First-principles data

hexagonal TiMnGe in #189 was studied in r2SCAN meta-GGA, where its B0 equals 114 GPa.
triclinic KNa₂BaFeTi₃Si₄O₁₈ in #1 was studied in r²SCAN+U, where its B0 equals 91 GPa.
Within r2SCAN meta-GGA, orthorhombic ScCu in #62 is found to have a B0 of 90 GPa.
Within PET-OMAD-S (machine-learned potential), GaSbSSe3 in P1 is found to have a B0 of 14 GPa.
trigonal Cr₂NbMoN₄ in #156 was studied in DFT (PBEsol), where its B0 equals 360 GPa.
Within r2SCAN meta-GGA, monoclinic Pb₂VO₂(SeO₃)₂Cl in #4 is found to have a B0 of 41 GPa.
Within r2SCAN meta-GGA, trigonal GaB₂NP₂ in #156 is found to have a B0 of 170 GPa.
Within r2SCAN meta-GGA, rhombohedral Sc₆ReO₁₂ in #148 is found to have a B0 of 179 GPa.